First-principles data

DFT (LDA) gives the Fe-Pt-Ni compound FePt2Ni [P4/mmm, no. 123] (-0.75% (001) biaxial strain) a density of states within about 0.2 eV of the Fermi level of 0.972 states/eV per atom, a mean Fermi velocity of 2.964 10⁵ m/s, a spin polarisation near the Fermi level of -55.62 % and a largest spin moment on one atom of 3.040 μB.